We ran rev-vdW-DF2 on Sr4As2HBr in R-3m, #166 and found that its unit-cell volume (hexagonal axes) is 718.5 Å³ and its number of formula units Z is 3.

When Mo2AlGe3 in P3212 is calculated with r²SCAN, the unit-cell volume (36 atoms) is 537.8 Å³ and the volume per atom is 14.94 Å³.

When MgTiIrIn in F-43m is calculated with PBEsol, the unit-cell volume (Z = 4) is 261.0 Å³ and the volume per atom is 16.31 Å³.

We ran PBEsol on NaBaAu2Sb2 in P-3m1 and found that its unit-cell volume (Z = 1) is 159.9 Å³ and its volume per atom is 26.65 Å³.

When K2Zn3Te4 in C222, #21 is calculated with HSEsol, the unit-cell volume is 546.8 Å³, the number of formula units Z is 2 and the volume per atom is 30.38 Å³.

When SrLa7Y24O48 in P-1, #2 is calculated with HSE06, the unit-cell volume (Z = 1) is 1253 Å³.

When Na2Mn2GeS6 in C2/m is calculated with r²SCAN, the unit-cell volume is 442.9 Å³, the number of formula units Z is 2 and the volume per atom is 20.13 Å³.

When V3C2 in Cmcm, #63 is calculated with HISS, the unit-cell volume (Z = 4) is 186.9 Å³.

When Li3In2CoO6 in C2/m, #12 is calculated with PBEsol, the unit-cell volume (24 atoms) is 239.5 Å³.

When CaGeF4 in P4/nmm, #129 is calculated with PBE+D3(BJ), the unit-cell volume (Z = 2) is 165.4 Å³ and the volume per atom is 13.78 Å³.

We ran r²SCAN on Ti6Al4C7 in P-6m2, #187 and found that its unit-cell volume is 194.1 Å³, its number of atoms in the cell is 17 and its volume per atom is 11.42 Å³.

We ran PET-OMat-S (machine-learned potential) on CaAl2S4 in Fd-3m, #227 and found that its unit-cell volume is 1193 Å³ and its number of atoms in the cell is 56.

We ran PBE on InAlPAs in R3m, #160 and found that its unit-cell volume (hexagonal axes) is 298.7 Å³ and its number of atoms in the cell is 12.

We ran PBEsol on FePt2Ni in C2/m, #12 and found that its unit-cell volume (Z = 2) is 105.6 Å³.

When CaCdNH in P63mc, #186 is calculated with PBEsol+D3(BJ)-ATM, the unit-cell volume (8 atoms) is 112.3 Å³.

We ran rVV10 on V5Ru3 in P4/mmm, #123 and found that its unit-cell volume (8 atoms) is 109.5 Å³.

When Mn4Sb3Te in P-6m2 is calculated with r²SCAN, the unit-cell volume is 180.4 Å³ and the number of formula units Z is 1.

We ran r²SCAN on MnGaGe in Immm, #71 and found that its unit-cell volume is 196.6 Å³, its number of formula units Z is 4 and its volume per atom is 16.38 Å³.

We ran rVV10 on Zr2SnSe6 in P-3m1, #164 and found that its unit-cell volume (Z = 1) is 238.0 Å³.

When AuRuTe4 in P2/m, #10 is calculated with r²SCAN, the unit-cell volume (6 atoms) is 162.7 Å³ and the volume per atom is 27.11 Å³.

When RbMoTeO6 in P312, #149 is calculated with r²SCAN, the unit-cell volume is 152.1 Å³ and the number of formula units Z is 1.

When Sr2Ca2Sb2O in Imm2, #44 is calculated with PBEsol, the unit-cell volume is 384.7 Å³ and the number of formula units Z is 2.

We ran r2SCAN+rVV10 on Ga2SiS in I-42d and found that its unit-cell volume (Z = 4) is 340.6 Å³.

When AgS2TaO7 in Cmcm, #63 is calculated with rev-vdW-DF2, the unit-cell volume (Z = 4) is 606.8 Å³ and the volume per atom is 13.79 Å³.

When ScInGaN3 in P-3m1, #164 is calculated with PET-OMAD-S (machine-learned potential), the unit-cell volume (Z = 2) is 132.5 Å³ and the volume per atom is 11.04 Å³.

When BeZnS2 in P63mc, #186 is calculated with PET-OMat-S (machine-learned potential), the unit-cell volume is 138.4 Å³ and the number of atoms in the cell is 8.

We ran MACE-MPA-0+D3(BJ) (machine-learned potential) on CaPbTi2O6 in P4/mmm, #123 and found that its unit-cell volume (10 atoms) is 119.0 Å³.

When Hf2FeCo6 in C2/m, #12 is calculated with PET-OMat-S (machine-learned potential), the unit-cell volume is 230.4 Å³ and the number of formula units Z is 2.

We ran PBEsol on CaCuZn in Imma, #74 and found that its unit-cell volume is 214.2 Å³ and its number of atoms in the cell is 12.

We ran PET-MAD-S 1.6 (machine-learned potential) on PtPdGeSi in P21/m and found that its unit-cell volume is 125.4 Å³ and its number of atoms in the cell is 8.

When CdMnH2Cl8 in C2/m, #12 is calculated with r2SCAN+U+rVV10, the unit-cell volume (Z = 2) is 523.2 Å³.

We ran r²SCAN on YAg2SnS4 in P2/m and found that its unit-cell volume is 167.9 Å³ and its number of formula units Z is 1.